{"compound": "BaCrS2", "space_group": "P4/nmm", "method": "r2SCAN", "V/N [Å³/atom]": 24.4}